tetragonal SrPt3B [P4mm] / DFT (r2SCAN) / calculated density: 13.73 g/cc / mean nearest-neighbour distance: 2.310 Å / a: 4.057 Å / c: 5.025 Å / avg. NN distance at the Sr site (16 neighbors): 3.157 Å
orthorhombic NaLiGeBr4 [Imma] / r2SCAN+rVV10 / electron band mass: 0.57 m0